At the HSE level, half-Heusler TiCoSb shows an electronic permittivity of 17.0, a refractive index of 4.13, a birefringence of 0.000, a reflectance below the gap of 0.372 and an electronic polarisability of 10.1 Å³ per formula unit.